At the HSE06 level, NiV2O6 in C2/m shows a maximum spin magnetic moment on a single atom of 1.612 Bohr magnetons.